Within DFT (r2SCAN), Ag9In2Sn intermetallic (P4/mmm) is found to have a resistivity times mean free path along worst axis of 12.0 ×10⁻¹⁶ Ω m².
Within r2SCAN with HSE06 band edges, antisite samarium on the rubidium sublattice in β-RbSmMo2O8 (remark: further charges may be stable) is found to have an emission width at 300 K (hole capture at charge +1) of 0.53 eV.
Within hybrid DFT (HSE06), AgBS2O8 (P4/ncc) is found to have a computed least direct gap of 5.80 eV, a computed band gap with spin-orbit coupling of 5.63 eV and a computed least direct gap with spin-orbit coupling of 5.65 eV.
Within r2SCAN+U, zinc cobalt fluoride (ZnCoF6) (R-3) (at 600 K) is found to have a lattice thermal conductivity (a) of 2.5 W/(m K), a lattice thermal conductivity (b) of 2.5 W/(m K) and a lattice thermal conductivity (c) of 3.3 W/(m K).
Within r2SCAN+D3(BJ), LiGaSSe (R3m) (remark: doubtful: the gap is so narrow that the bands may be crossed or inverted) is found to have a computed smallest direct gap of 0.572 eV.
Within SevenNet-l3i5 (machine-learned potential), FeCo4In5 intermetallic (P4/mmm) is found to have a lowest optical phonon at the zone centre (negative if imaginary) of 48.70 cm⁻¹.
Zr6Zn5Sn intermetallic (Immm) was studied in DFT (r2SCAN), where its nearest neighbours (Zr–Zn) equals 2.87 Å and its nearest neighbours (Zr–Sn) equals 3.00 Å.
Within DFT (r2SCAN), HgZn3S4 (P-43m) (at 300 K) is found to have a lattice thermal conductivity of 4.0 W/(m K), an isotopically pure lattice thermal conductivity of 4.2 W/(m K), a lattice thermal conductivity in 100 nm grains of 2.9 W/(m K), a lattice thermal diffusivity of 2.2 mm²/s, an isochoric heat capacity of 1.80 MJ/(m³ K) and a heat capacity weighted anharmonic linewidth percent of frequency of 1.9.